When IrRh₃P₄S₄ (R3) is calculated with HSE06, the volume of the unit cell (hexagonal axes, 36 atoms) is 535.6 Å³ and the volume per atom is 14.88 Å³. When HgInUBr₆ (P3̄1c) is calculated with r2SCAN+U, the volume of the unit cell is 766.8 Å³ and the number of formula units Z is 2. When SrBeSbH (P3m1) is calculated with r²SCAN, the unit cell volume (4 atoms) is 76.70 Å³. We ran r2SCAN+SOC on YHfZr₆Cu₄ (I4mm) and found that its volume of the conventional unit cell is 473.1 Å³, its number of formula units Z is 2 and its volume per atom is 19.71 Å³. We ran PET-MAD-S 1.6 (machine-learned potential) on LiCaAs (P4/nmm) and found that its cell volume V (Z = 2) is 168.8 Å³. We ran SevenNet-0 (machine-learned potential) on YTl2BiSe4 (P2/m) and found that its cell volume (8 atoms) is 242.2 Å³ and its volume per atom is 30.28 Å³. When Ba₂TiSnO₆ (P4/mmm) is calculated with PET-MAD-S 1.6 (machine-learned potential), the unit cell volume is 134.5 Å³ and the number of formula units Z is 1. We ran vdW-DF2 on LuNiSi₃ (Cmmm) and found that its volume of the conventional unit cell (20 atoms) is 338.2 Å³. When TaRu₄Al₃ (P4/mmm) is calculated with SCAN, the conventional cell volume is 109.7 Å³, the number of formula units Z is 1 and the volume per atom is 13.71 Å³. When NaYTe₂ (R3̄m) is calculated with r2SCAN+rVV10, the cell volume V (hexagonal axes, 12 atoms) is 373.7 Å³. We ran rVV10 on InAlNSb (Cm) and found that its unit cell volume (Z = 4) is 339.5 Å³. When YCd (Pm3̄m) is calculated with PBEsol, the volume of the unit cell (2 atoms) is 50.27 Å³. When Bi₂SSe₂ (Pnma) is calculated with HSE06, the cell volume V is 561.9 Å³ and the number of formula units Z is 4. When Rb3TlIn4Se4 (Cm) is calculated with HSE06, the volume of the unit cell (24 atoms) is 805.4 Å³. When LiSiS₂ (P2/c) is calculated with r2SCAN+rVV10, the conventional cell volume (Z = 4) is 338.7 Å³ and the volume per atom is 21.17 Å³. We ran r²SCAN on CaPt5Sb (R-3) and found that its unit cell volume (hexagonal axes, Z = 6) is 769.4 Å³ and its volume per atom is 18.32 Å³.